First-principles data

We ran r²SCAN+DMFT at 600 K with a fixed double counting on Ti₂C₃N₆ (space group P6₃22) (double counting: fixed, bands: r2scan, kelvin: 600) and found that its magnetic ions' share of the states at the poorer edge of the gap by DMFT, taken as 0 if there is no gap or a wide band sets it is 0.00 %.

When MnCoSi4 (space group P4/mmm) (double counting: fixed, bands: pbesol, kelvin: 600) is calculated with PBEsol+DMFT at 600 K with a fixed double counting, the magnetic ions' share of the states at the poorer edge of the gap by DMFT, taken as 0 if there is no gap or a wide band sets it is 0.00 %.

When AlMn₂Cr₂ (space group R3̄m) (double counting: fixed, bands: pbesol, kelvin: 600) is calculated with PBEsol+DMFT at 600 K with a fixed double counting, the magnetic ions' share of the states at the poorer edge of the gap by DMFT, taken as 0 if there is no gap or a wide band sets it is 0.00 %.

When Fe₅Nb₄MgSb₅ (space group I4̄) (double counting: fixed, bands: r2scan, kelvin: 600) is calculated with r²SCAN+DMFT at 600 K with a fixed double counting, the magnetic ions' share of the states at the poorer edge of the gap by DMFT, taken as 0 if there is no gap or a wide band sets it is 0.00 %.

When NiCrGdSmSi₄ (space group Pmmn) is calculated with r²SCAN+DMFT at 600 K with a fixed double counting (remark: 4f levels left out), the magnetic ions' share of the states at the poorer edge of the gap by DMFT, taken as 0 if there is no gap or a wide band sets it is 0.00 %.

We ran PBEsol+DMFT at 600 K with a fixed double counting on Al₂Co₄MoHf (space group P4/mmm) (double counting: fixed, bands: pbesol, kelvin: 600) and found that its magnetic ions' share of the states at the poorer edge of the gap by DMFT, taken as 0 if there is no gap or a wide band sets it is 0.00 %.

We ran r²SCAN+DMFT at 600 K on Cu₂NaO₄ (space group I4₁/a) (double counting: following, bands: r2scan, kelvin: 600) and found that its magnetic ions' share of the states at the poorer edge of the gap by DMFT, taken as 0 if there is no gap or a wide band sets it is 0.00 %.

We ran r²SCAN+DMFT at 600 K on VTi₃Ca₃SrN₈ (space group P2₁/m) (double counting: following, bands: r2scan, kelvin: 600) and found that its magnetic ions' share of the states at the poorer edge of the gap by DMFT, taken as 0 if there is no gap or a wide band sets it is 0.00 %.

When Pd₄Hf₃P₄ (space group Pm) is calculated with r²SCAN+DMFT at 600 K with a fixed double counting, the magnetic ions' share of the states at the poorer edge of the gap by DMFT, taken as 0 if there is no gap or a wide band sets it is 0.00 %.

When IrSc₂O₆ (space group P321) (u: 8.0, double counting: following, bands: r2scan, kelvin: 600) is calculated with r²SCAN+DMFT at 600 K with U = 8 eV, the magnetic ions' share of the states at the poorer edge of the gap by DMFT, taken as 0 if there is no gap or a wide band sets it is 42 %.

When Sn₂InNi₃ (space group P6/mmm) (u: 4.5, double counting: fixed, bands: pbesol, kelvin: 600) is calculated with PBEsol+DMFT at 600 K with U = 4.5 eV and a fixed double counting, the magnetic ions' share of the states at the poorer edge of the gap by DMFT, taken as 0 if there is no gap or a wide band sets it is 0.00 %.

We ran PBEsol+DMFT at 600 K with a fixed double counting on Al₂₄MnTi₇ (space group P4/mmm) (double counting: fixed, bands: pbesol, kelvin: 600) and found that its magnetic ions' share of the states at the poorer edge of the gap by DMFT, taken as 0 if there is no gap or a wide band sets it is 0.00 %.

We ran r²SCAN+DMFT at 600 K with a fixed double counting on Mn5SiB2 (space group I4/mcm) and found that its magnetic ions' share of the states at the poorer edge of the gap by DMFT, taken as 0 if there is no gap or a wide band sets it is 0.00 % and its mean lasting moment of the Mn atoms by DMFT is 0.95 μB.

We ran r²SCAN+DMFT at 600 K with a fixed double counting on Cu₃Mn (space group Pm3̄m) and found that its magnetic ions' share of the states at the poorer edge of the gap by DMFT, taken as 0 if there is no gap or a wide band sets it is 0.00 % and its mean lasting moment of the Mn atoms by DMFT is 3.58 μB.